Simulation summary

HSE06+D3 predicts that Cd6(SH)S5Cl [P21/m] has a unit cell volume of 662.2 Å³ and a number of atoms in the cell of 28.
HSE06 hybrid DFT predicts that Fe4HfPd [F-43m] has a unit cell volume of 343.1 Å³ and a number of formula units Z of 4.
PET-OMat-S (machine-learned potential) gives WMoSi4 [Pmmn] a unit cell volume (12 atoms) of 163.5 Å³.
r2SCAN meta-GGA gives Cd3HgS2Se2 [R3m] a unit cell volume (hexagonal axes, 24 atoms) of 653.8 Å³ and a volume per atom of 27.24 Å³.
EAM (force field) predicts that AgNi4 [C2/m] has a unit cell volume of 124.3 Å³ and a number of formula units Z of 2.
r2SCAN meta-GGA gives CuSnSb [F-43m] a unit cell volume (12 atoms) of 276.6 Å³ and a volume per atom of 23.05 Å³.
HSE06 hybrid DFT gives Al4FeMn [P4/mmm] a unit cell volume (6 atoms) of 76.69 Å³.
rev-vdW-DF2 gives pyrite-type CuTe2 a unit cell volume of 289.2 Å³, a number of formula units Z of 4 and a volume per atom of 24.10 Å³.
DFT (PBE) gives GeSi [Pmma] a unit cell volume of 87.74 Å³ and a number of formula units Z of 2.
PET-MAD-S 1.6 (machine-learned potential) gives Bi2Ca [Cmcm] a unit cell volume (Z = 4) of 375.9 Å³.
SevenNet-l3i5 (machine-learned potential) gives Nb [Pm-3n] a unit cell volume of 150.6 Å³, a number of atoms in the cell of 8 and a volume per atom of 18.83 Å³.
DFT (PBE) gives BInSb2 [R3m] a unit cell volume (hexagonal axes, Z = 3) of 320.6 Å³.
r2SCAN meta-GGA predicts that KTaSe3 [R3m] has a unit cell volume (hexagonal axes) of 408.9 Å³ and a number of formula units Z of 3.
r2SCAN meta-GGA gives S2Ti [P-3m1] a unit cell volume of 60.60 Å³, a number of atoms in the cell of 3 and a volume per atom of 20.20 Å³.
r2SCAN meta-GGA predicts that Co5MoTi6 [Immm] has a unit cell volume (Z = 2) of 328.3 Å³ and a volume per atom of 13.68 Å³.
HSE06 hybrid DFT predicts that CPbSn2 [I-42d] has a unit cell volume (16 atoms) of 393.1 Å³.
r2SCAN meta-GGA gives MnAu5Al [P4/mmm] a unit cell volume (7 atoms) of 123.7 Å³.
CHGNet 0.3.0 (machine-learned potential) predicts that CuF6Mo [P-3] has a unit cell volume of 342.3 Å³, a number of atoms in the cell of 24 and a volume per atom of 14.26 Å³.
MACE-MPA-0 (machine-learned potential) gives MgZrBi2 [R-3m] a unit cell volume (hexagonal axes) of 330.1 Å³, a number of atoms in the cell of 12 and a volume per atom of 27.51 Å³.
r2SCAN meta-GGA gives AlLiSe2 [I-42d] a unit cell volume (16 atoms) of 371.2 Å³.
r2SCAN meta-GGA predicts that Al2MgN4Si [Pmn2_1] has a unit cell volume of 168.0 Å³, a number of formula units Z of 2 and a volume per atom of 10.50 Å³.
MACE-MPA-0 (machine-learned potential) gives Co2Ni2Pt3 [Cm] a unit cell volume of 185.7 Å³, a number of formula units Z of 2 and a volume per atom of 13.27 Å³.
r2SCAN meta-GGA predicts that ScPt7Si2 [I4/mmm] has a unit cell volume of 311.8 Å³ and a number of formula units Z of 2.
PET-OMat-S (machine-learned potential) predicts that Cd3Zn3Se3TeS2 [Cm] has a unit cell volume (Z = 2) of 632.0 Å³.